First-principles data

At the optB88-vdW level, tetragonal N3 Ta4 (space group #139) shows a volume of 12.0 Å3/atom. According to r²SCAN, tetragonal Nb1 Sc4 Zn5 (space group #123) has a real dielectric function ε_1(633 nm) of 1.1 and an imaginary part of the dielectric function at 633 nm of 19. At the r2SCAN+rVV10 level, tetragonal Au1 Bi2 La1 (space group #129) shows a shear modulus of 23.6 GPa, a Young's modulus (Y) of 63.2 GPa, a Poisson's ratio (μ) of 0.34, a D_calc of 11.3 g cm⁻³, a modulus of hydrostatic compression of 66.3 GPa and a universal anisotropic index of 0.64. According to r2SCAN+U, monoclinic O8 Se2 Sm3 Ti3 (space group #11) has a formation energy from the elements of -3.28 eV atom⁻¹. At the DD-r2SCANH level, orthorhombic Al3 As1 P2 (space group #44) (pressure: 1 GPa) shows a calculated bandgap of 2.34 eV. At the MS2 level, orthorhombic Al1 Si2 Y2 (space group #71) ((001) biaxial strain, ε = -0.5%) shows a density of states within about 0.2 eV of the Fermi energy of 0.438 states/eV per atom. According to r²SCAN, monoclinic Ce1 H8 K1 N4 (space group #15) has an E_VBM − E_VBM(opposite spin) of 2.58 eV and a width of the fully spin-polarized energy window above the CBM of 0.02 eV. At the r2SCAN with spin–orbit coupling level, CB electrons in tetragonal Fe1 Nb2 Pt1 Sn2 (space group #122) (remark: The undoped crystal's own electrons and holes change the coefficient by 10 μV/K or more up to 10¹⁸ per cm³ at 600 K and up to 10¹⁹ at 900 K, and the second set's often at heavier doping and lower temperature too. Those values hang on the gap, and on giving electrons and holes the same relaxation time. HSE06 gives these bands a gap of 1.08 eV) shows a maximum power factor per unit relaxation time (PF/τ) at room temperature of 8.2 ×10¹⁰ W/(m K² s), a maximum power factor per unit relaxation time (PF/τ) at 600 K of 20 ×10¹⁰ W/(m K² s) and a maximum power factor per unit relaxation time (PF/τ) at 900 K of 30 ×10¹⁰ W/(m K² s). At the r²SCAN level, defect chalcopyrite MnGa2S4 shows a modulus of the sulfur nuclear quadrupole coupling e²Qq/h of 16.5 MHz and a frequency of the uppermost S NQR line of 8.94 MHz. At the HSE06 with spin–orbit coupling level, Ca6GaN5 (space group P63/mcm) shows an intrinsic carrier concentration n_i at T = 900 K of 7.5e+15 per cm³. According to DFT-LDA, MnNiZn6 (space group I4/mmm) has a density of states within about 0.4 eV of the Fermi energy of 0.413 states/eV per atom and a largest atomic spin magnetic moment of 2.385 μ_B. According to r²SCAN, rhombohedral Hf1 Mg2 Pd4 Sc1 (space group #166) has a calculated bandgap of 0.00 eV. According to r²SCAN, orthorhombic B2 C3 Th2 (space group #58) has a per-axis rms displacement of Th atoms from equilibrium at 0 K of 0.027 Å, a per-axis rms displacement of B atoms from equilibrium at 0 K of 0.057 Å and a per-axis rms displacement of C atoms from equilibrium at 0 K of 0.057 Å. At the r²SCAN level, crystalline AgIr on amorphous HfSiO4 with 2 O/nm² between them (remark: a learned potential made the glass; this method failed its lab check) shows an EWF of 5.637 eV. At the HSEsol level, Ag2CdSiS4 (space group Pmn21) shows a formation energy from the elements of -0.58 eV atom⁻¹. In experiments on unstrained SiO2 (quartz, P3121), the refractive index is 1.55 (visible range). In experiments on unstrained SiO2 (α-quartz, P3121), the exciton binding energy is 0.6 eV (single crystal, approximate, absorption edge minus first exciton peak). At the HSE06+BSE level, β-cristobalite SiO2 (space group I-42d) (-2.4% biaxial strain in the (100) plane) shows a binding energy of the lowest zero-momentum exciton of 1.303 eV and a real part of the complex refractive index at 589 nm with excitonic effects of 1.540. According to r2SCAN+rVV10 and r2SCAN, tellurite (TeO2) has an electron–LO-phonon coupling constant α_e of 1.77, a polaron binding energy for electrons of 101 meV, a conduction-band polaron mass of 0.72 m_0, a hole Fröhlich parameter α_h of 2.39, a polaron binding energy E_p (holes) of 140 meV and a polaron-renormalised hole mass of 1.7 m_0. At the r2SCAN+rVV10 level, trigonal Ba1 Ce1 Cl8 Cu2 (space group #147) shows an energy above hull (E_hull) of 104 meV atom⁻¹, a cohesive energy E_c of 4.00 eV atom⁻¹ and a D_calc of 3.78 g cm⁻³. According to r2SCAN and r2SCAN+rVV10, tetragonal Hg1 Rb2 Sn1 Te4 (space group #121) has a refractive index n_⊥ for polarisation normal to c of 2.530 and a refractive index for polarisation parallel to the c-axis of 3.106. At the r2SCAN+U level, AgNi3O2F6 (space group P-3m1) shows a −Re(ε)/Im(ε) at a wavelength of 633 nm of 0.02, a solar absorptivity of the opaque material of 73 %, a luminous transmittance of a 10 nm thick film of 72 %, a width of the energy range where the principal components of Re ε differ in sign of 0.09 eV and an average interband ε₂ between 800 and 2500 nm of 7.5. At the r²SCAN level, orthorhombic Al1 Mn1 Zr1 (space group #74) shows a shear modulus of 84.7 GPa, a Young's modulus (Y) of 194 GPa, a Poisson's ratio (μ) of 0.14, a D_calc of 5.51 g cm⁻³, a modulus of hydrostatic compression of 90.0 GPa and a universal anisotropic index of 0.03. At the r²SCAN level, monoclinic Ba3 Ir1 O6 (space group #14) shows an energy lowering from the most stable collinear to a spiral spin structure of 0.6 meV per magnetic atom, a modulation period of the spiral spin structure of 23 Å, a canting angle from collinear alignment of the spin spiral's closest spins that rotate relative to each other of 49 deg and a twist rate of the spin spiral of 159 ° per nm. According to r2SCAN with spin–orbit coupling, electrons in YScO2Te (space group P21/m) has a maximum power factor per unit relaxation time (PF/τ) at room temperature of 7.4 ×10¹⁰ W/(m K² s), a maximum power factor per unit relaxation time (PF/τ) at 600 K of 21 ×10¹⁰ W/(m K² s) and a maximum power factor per unit relaxation time (PF/τ) at 900 K of 36 ×10¹⁰ W/(m K² s). According to r²SCAN, monoclinic Ag3 Hf1 S8 Sc3 (space group #12) has an energy above hull (E_hull) of 39 meV atom⁻¹, a cohesive energy E_c of 4.86 eV atom⁻¹, a D_calc of 4.67 g cm⁻³ and a formation energy per atom including spin-orbit coupling of -1.477 eV atom⁻¹. According to GGA-PBEsol, rhombohedral Cu2 Ga1 Ni1 Sc4 (space group #166) has a formation energy from the elements of -0.44 eV atom⁻¹. At the r²SCAN level, tetragonal B1 Hf2 In1 Zr1 (space group #123) shows a reflectance at 450 nm of 58 %, a reflectance at 550 nm of 47 %, a reflectance at 633 nm of 48 % and a reflectance at 650 nm of 48 %. At the r²SCAN level, orthorhombic Er1 Ga2 Ni1 (space group #63) shows an average vibrational frequency of the erbium atoms of 104 cm⁻¹, an average vibrational frequency of the nickel atoms of 178 cm⁻¹ and an average vibrational frequency of the gallium atoms of 158 cm⁻¹. According to r²SCAN, Ba2YbCmO6 (space group Fm-3m) has a volume of 16.1 Å3/atom. At the r²SCAN level, tetragonal As1 Pd5 Sc1 (space group #123) shows a volume of 16.0 Å3/atom. At the r2SCAN+rVV10 level, cubic ZrOS (100) with a tetragonal BaMoO4 (001) overlayer shows a W_sep of 1.51 J/m2, a shortest film–substrate distance of 2.15 Å and a potential step due to the interface dipole of -1.46 eV. At the r²SCAN level, InNb6S8 (space group P-3) shows a modulus of the niobium nuclear quadrupole coupling e²Qq/h of 22.7 MHz and a frequency of the uppermost Nb NQR line of 3.65 MHz. At the r²SCAN level, the NiP/3C-SiC (110) metal-semiconductor junction shows an interfacial energy σ of 1.93 J/m2.